DFT results

DFT-PBEsol gives tetragonal AgNi in I41/amd a conventional cell volume (8 atoms) of 107.7 Å³.
DFT-r2SCAN predicts that Er2FeGa8 in P4/mmm has a conventional cell volume (11 atoms) of 193.5 Å³.